Computed values

Within PBEsol+DMFT, fluorite-type CoSi2 (space group Fm-3m) (-3% uniaxial strain along [111]) is found to have an electronic specific heat coefficient of 2.583 mJ/(mol K²). As measured, unstrained CoSi2 (Fm-3m) has a Sommerfeld coefficient of 3.69 mJ/(mol K²) (low-temperature specific heat).
MnCo5P (space group P4/mmm) was studied in PBEsol+DMFT, where its electronic specific heat coefficient equals 49.847 mJ/(mol K²).